First-principles data

r²SCAN predicts that the rubidium mercury fluoride Rb3HgF6 (#14) has a density of states effective mass for electrons of 27 m_e, an effective density of states in the conduction band at 300 K of 3.5e+21 cm⁻³, an E(next same-spin CB) − E(lowest CB) of 0.00 eV, a mh* of 31 m_e, a mdh* of 15 m_e and an effective density of states at the valence band edge at 300 K of 1.5e+21 cm⁻³.
r2SCAN+rVV10 predicts that Zn2SiSe4 (#121) has a magnetization M of 0.0 μB per atom.
r2SCAN+rVV10 gives C8H8N8O7 (P-1) an average volume per atom of 10 A^3/atom.
HSE06 gives C22H17N (#5) a computed electronic band gap of 3.6 eV.